- SnRuSb6 (C2/m): r2SCAN+rVV10 DOS at the Fermi level (SOC included) 0.30 per eV per atom
- Tl5Nd3 (Cmcm): r²SCAN DOS at the Fermi level (SOC included) 0.50 per eV per atom